## HfSe₂ (hafnium diselenide) (No. 29)
r2SCAN results
unit-cell volume: 275.0 Å³
number of atoms in the cell: 12
volume per atom: 22.92 Å³

## CaZrF₆ (calcium hexafluorozirconate) (No. 11)
r2SCAN results
cell volume V: 192.0 Å³
number of formula units Z: 2

## TlReS4 (I41/amd)
SCAN results
unit cell volume: 714.7 Å³
number of atoms in the cell: 24

## LuAuSb (No. 194)
r2SCAN results
unit cell volume (Z = 4): 286.6 Å³

## MnSc₂₄Se₂₄S₂₃ (No. 1)
r2SCAN results
volume of the unit cell (Z = 1): 1549 Å³

## 1T-titanium diselenide
rev-vdW-DF2 results
cell volume: 64.35 Å³
number of atoms in the cell: 3

## Rb₂PdP₂ (No. 63)
MACE-MPA-0 (machine-learned potential) results
conventional cell volume: 598.8 Å³
number of atoms in the cell: 20

## GaAlO₃ (No. 31)
PBE+D3(BJ) results
unit-cell volume (10 atoms): 138.9 Å³

## CsVO₃ (cesium metavanadate) (No. 57)
r2SCAN results
unit-cell volume: 388.2 Å³
number of formula units Z: 4
volume per atom: 19.41 Å³

## ZrVN₂ (No. 44)
PBEsol results
unit cell volume: 82.71 Å³
number of formula units Z: 2

## VSbF₈ (No. 14)
r2SCAN+rVV10 results
cell volume (40 atoms): 550.8 Å³

## Nb₂WSeS₅ (No. 8)
rVV10 results
unit cell volume (18 atoms): 366.8 Å³
volume per atom: 20.38 Å³

## famatinite-type In3GaAs4 (I-42m)
LDA results
unit cell volume (16 atoms): 414.4 Å³
volume per atom: 25.90 Å³

## SiS₂ (silicon disulfide) (No. 154)
PBEsol results
unit cell volume: 188.9 Å³
number of formula units Z: 3
volume per atom: 20.99 Å³

## fluorite-type Al₂Cu (No. 225)
BLYP results
volume of the conventional unit cell: 204.6 Å³
number of formula units Z: 4

## Fe₆BSi₂ (No. 189)
r2SCAN+rVV10 results
conventional cell volume: 95.66 Å³
number of formula units Z: 1